Calculated properties

At the DFT-r2SCAN level, tetragonal ErO8PaV2 [I-4] shows a density of states effective mass for electrons of 9.7 m₀, an effective density of states at the conduction band edge at 300 K of 7.5e+20 per cm³, an energy of the next same-spin conduction band above the lowest conduction band of 0.09 eV, a spin splitting between the conduction band edges of 0.51 eV, a m_h* of 4.3 m₀ and an effective hole mass for density of states calculations of 2.7 m₀.
At the DFT-r2SCAN level, Pt5InSb [P4/mmm] shows a N(E_F) including spin-orbit coupling of 0.20 per eV per atom.
According to PBE0, orthorhombic C2N2O3 [Pnma] has a calculated band gap E_g of 5.1 eV.
According to DFT-r2SCAN, orthorhombic Al3Ti2 [Fdd2] has a formation energy of -0.4 eV per atom.
At the DFT-HSE06 level, the (11-20) surface of rhombohedral ordered AlP0.2As0.2Sb0.6 [R3m] (6.3 Å thick film) shows an average nearest-neighbor distance ⟨d_NN⟩ of 2.499 Å, a slab thickness d between the centres of the outermost atoms of 4.931 Å and a minimum nearest-neighbour distance of 2.317 Å.
According to DFT-r2SCAN, orthorhombic NbPt5 [Cmmm] has an elastic stiffness C11 of 355 GPa, an elastic stiffness C12 of 223 GPa, an elastic stiffness C13 of 213 GPa, an elastic stiffness C22 of 355 GPa, an elastic stiffness C23 of 216 GPa and an elastic stiffness C33 of 350 GPa.
According to DFT-r2SCAN, the (110) surface of monoclinic B3Pt4 [C2/c] (B-terminated, with Pt and Pt beneath) has a surface energy γ of 1.5 J m⁻².
At the DFT-HSE06 level, hexagonal AgHoSn [P6_3mc] shows an a-axis Seebeck coefficient α_a (undoped, T = 300 K) of -11 μV K⁻¹, an a-axis Seebeck coefficient α_a (undoped, T = 600 K) of -20 μV K⁻¹, an a-axis Seebeck coefficient α_a (undoped, T = 900 K) of -26 μV K⁻¹, a c-axis Seebeck coefficient α_c (undoped, T = 300 K) of -10 μV K⁻¹, a c-axis Seebeck coefficient α_c (undoped, T = 600 K) of -19 μV K⁻¹ and a c-axis Seebeck coefficient α_c (undoped, T = 900 K) of -25 μV K⁻¹.
According to DFT-r2SCAN, tetragonal Rh6SnV [P4/mmm] has a Re ε_r at 633 nm wavelength of -17 and a dielectric loss factor ε″ at 633 nm wavelength of 54.
At the DFT-r2SCAN level, monoclinic PdPt3Zr4 [Pm] shows a Re ε_r at 633 nm wavelength of 1.7 and a dielectric loss factor ε″ at 633 nm wavelength of 20.
At the r2SCAN+rVV10 with HSE06 band edges level, tetragonal NaMgAs(101)/monoclinic Ga2O3(100) shows a VBM of the film relative to the substrate of 3.65 eV and a CBM of the film relative to the substrate of 1.23 eV.
At the PET-OMAD-S (machine-learned potential) level, Pd5Ag3 [Amm2] shows a volume per atom of 15 Å³ per atom.
At the MACE-MPA-0 (machine-learned potential) level, monoclinic ClHORb2 [P2_1/m] shows a minimum optical phonon frequency ω_min at the Γ point (imaginary modes negative) of 41.60 1/cm.
According to r2SCAN with HSE06 band edges, O vacancy in LaZnPO [P4/nmm] (in the growth that favours it most) (remark: further charges may be stable) has a formation energy with the Fermi level at midgap of 0.56 eV.
According to DFT-r2SCAN, rhombohedral Ge5Te6 [R-3m] has a superconducting gap parameter Δ of 0.62 meV, a superconducting gap spread of 38 %, a London penetration length of 88 nm, a ξ of 73 nm, a renormalized Sommerfeld coefficient γ_0(1 + λ_ep) of 30 mJ/(K² mol of formula units) and a DOS at E_F summed over both spin channels of 0.62 per eV per atom.
According to DFT-PBEsol, rhombohedral BiCsTe2 [R3m] has a B_0 of 27 GPa.